Calculated properties

crystal & space group & functional & result \\
\hline
RbLiZn$_3$S$_4$ & I$\bar{4}$m2 & HSEsol & volume of the unit cell 372.1 Å³; number of atoms in the cell 18 \\
Ta$_2$Mo$_2$C$_3$ & R$\bar{3}$m & r²SCAN & volume of the unit cell (hexagonal axes, Z = 3) 247.8 Å³; volume per atom 11.80 Å³ \\
ZrV$_3$ & Fm$\bar{3}$m & OFR2 & volume of the unit cell (16 atoms) 243.2 Å³ \\
BaTi2HfO6 & R32 & SevenNet-0 (machine-learned potential) & volume of the unit cell (hexagonal axes) 369.8 Å³; number of formula units Z 3 \\
LiYSSe & R3m & r²SCAN & volume of the unit cell (hexagonal axes) 260.0 Å³; number of formula units Z 3 \\
Y$_5$TeSe$_4$ & C2/m & r²SCAN+rVV10 & volume of the unit cell 493.0 Å³; number of atoms in the cell 20; volume per atom 24.65 Å³ \\
Sn$_6$SSe$_2$Te$_3$ & C2/m & PBE & volume of the unit cell (24 atoms) 711.3 Å³ \\
Nb3RhH & P42/mmc & r²SCAN+rVV10 & volume of the unit cell 141.6 Å³; number of formula units Z 2 \\
WTaAl10 & P312 & PBEsol & volume of the unit cell (Z = 1) 186.5 Å³ \\
Ba$_2$GaTaO$_6$ & Fm$\bar{3}$m & PBE0 & volume of the unit cell (Z = 4) 521.6 Å³ \\
ZrTiTa$_2$Sn$_2$Te$_{12}$ & P1 & rVV10 & volume of the unit cell 561.1 Å³; number of formula units Z 1; volume per atom 31.17 Å³ \\
Ag$_2$In$_5$ & C2/m & PBEsol & volume of the unit cell (Z = 2) 310.5 Å³ \\
Nb$_2$AsP$_3$ & Cm & PBE & volume of the unit cell 200.5 Å³; number of formula units Z 2 \\
La$_2$PdSn$_4$ & Pm & PBEsol & volume of the unit cell 183.8 Å³; number of formula units Z 1 \\
AcCoRhO$_6$ & P312 & r²SCAN+U & volume of the unit cell 118.4 Å³; number of formula units Z 1; volume per atom 13.16 Å³ \\
galena (lead sulphide) & - & r²SCAN+rVV10 & volume of the unit cell 209.8 Å³; number of formula units Z 4 \\